r²SCAN run on NaCu₄S₄ (P3̄m1, #164) finished: elastic modulus c11 = 140 GPa, elastic modulus c12 = 78.5 GPa, elastic modulus c13 = 19.5 GPa, elastic modulus c33 = 105 GPa, elastic modulus c44 = 12.0 GPa, elastic modulus c14 = -6.3 GPa